Calculated properties

compound & symmetry & theory & remark & result \\
\hline
GdBiO₃ & Cm & PBEsol+SOC & other calculations of this phase find no net moment & magnetic moment per formula unit 6.95 μB \\
VTe₂ (vanadium(IV) telluride) & R3m & r²SCAN+D3(BJ) & other calculations of this phase find no net moment & total spin moment 1.00 μB/formula unit \\
MgAl₂Te₂S₂ & R-3m & r²SCAN+rVV10 & - & magnetic moment per formula unit 0.00 μB \\
Y3Ni3Sb4 & I-43d & r²SCAN+rVV10 & - & magnetic moment per formula unit 0.00 μB \\
CsCuFeF₆ & P4₁ & r2SCAN & - & total magnetic moment 0.00 μB per formula unit \\
MgCd₂Te₃ & Cc & HSEsol & - & total spin moment 0.00 μB/formula unit \\
LiSc₂Ga₃ & P6₃/mmc & r2SCAN & - & total magnetic moment 0.19 μB/formula unit \\
Ti4Mn16AlGa3 & P-43m & vdW-DF2 & - & total spin moment 0.43 μB per formula unit \\
Ba₂GaSi & P2₁/m & r2SCAN & - & total magnetic moment 0.63 μB per formula unit \\
NiClBr & R3m & rev-vdW-DF2 & other calculations of this phase find no net moment & total moment μ_tot 2.00 μB per formula unit \\
Cs₃Ga₂AlTe₆ & C2/c & r²SCAN+rVV10 & - & magnetic moment 0.00 μB per formula unit \\
TaRhCo4 & F-43m & PBEsol & - & total spin moment per formula unit 5.43 μB \\
Sr3IrO5 & C2/c & HSE06 & - & total spin moment 0.00 μB/formula unit \\
K₂AgAuTe₂ & C2/m & r2SCAN & - & net moment 0.00 μB/formula unit \\
Ni7ZnSb2 & I4/mmm & r2SCAN & - & total spin moment per formula unit 0.00 μB \\
PaAsTe & I4/mmm & r²SCAN+rVV10 & - & magnetic moment 0.00 μB/formula unit \\